crystal; space group; system; theory; remark; result
KCoO₂ (potassium cobalt oxide); No. 129; -2% biaxial strain in the (001) plane; PBEsol+DMFT; not the ground state; computed electronic band gap 2.7 eV
Sc₄InB₂S; No. 187; -; DFT-PBEsol; without LO-TO splitting; highest-frequency Γ mode without LO–TO splitting 554 cm-1
GaSnSe₃ (gallium tin selenide); No. 162; +1.5% biaxial strain in the (0001) plane; rVV10; -; lowest q = 0 optical phonon frequency ν_opt (minus sign if imaginary) 29.49 cm-1
C38H30Cl2O2P2Ru; P-1; -; r²SCAN+rVV10; -; "average Bader volume of Ru 13.9 Å³; average Bader volume of H 6.5 Å³; average Bader volume of C 11.5 Å³; average Bader volume of P 10.2 Å³; average Bader volume of O 19.3 Å³; average Bader volume of Cl 31.5 Å³"
Na₈As₂Se; No. 12; -; DFT-HSE06; -; "computed Eg^dir 0.86 eV; computed Eg^SOC 0.80 eV"
BaSrAuN (barium strontium gold nitride); No. 160; -; AFQMC on cohesion (with the RPA's size correction); -; "auxiliary-field QMC cohesive energy E_coh 3.632 eV per atom; proportion of the cohesion energy arising from correlation effects 59 %"
C₉H₁₀N₂O₅; No. 2; -; DFT-HSE06; -; "computed Eg^dir 4.63 eV; computed Eg^SOC 4.58 eV"
Li₂Tl₂SeS₃; No. 5; -; DFT-r2SCAN; -; "m* of holes at 18° from the a-axis 0.45 mₑ; effective mass of holes in the b direction 1.1 mₑ; hole effective mass mh* at 18° from the (001) normal 3.2 mₑ"